First-principles data

r2SCAN+rVV10 gives Fe2 La1 N1 P1 (space group Cmcm) a unit-cell volume of 265.5 Å³ and a number of atoms in the cell of 20.
r²SCAN gives Ce1 O6 Ru1 Sr2 (space group P2<sub>1</sub>/c) a unit-cell volume (20 atoms) of 281.4 Å³.
r²SCAN predicts that Cr3 N2 (space group R-3m) has a unit-cell volume (hexagonal axes, Z = 3) of 147.4 Å³.
PBE predicts that Ag1 Co9 (space group Amm2) has a unit-cell volume (20 atoms) of 231.4 Å³.